{"compound": "CsPuSnI6", "space_group": "P312", "method": "r2SCAN+rVV10", "cell volume [Å³]": 449.6, "number of atoms in the cell": 9}
{"compound": "MgCdHg4S6", "space_group": "Cm", "method": "GGA-PBEsol", "cell volume (24 atoms) [Å³]": 596.7}